When intermetallic Mg2ScNi9 in R-3m (+2% biaxial strain in the (0001) plane) is calculated with PBEsol+DMFT, the electronic specific heat coefficient is 64.68 mJ/(mol K²).